Simulation summary

MnSbS2 (P2/c) / r²SCAN / E_form: -0.55 eV per atom
Zn2HgPd5 (#139) / r²SCAN+rVV10 / E_form: -0.44 eV per atom
IrPS3Se (#12) / rVV10 / E_form: -0.34 eV per atom
SO2 (#41) / r²SCAN+rVV10 / E_form: -1.07 eV per atom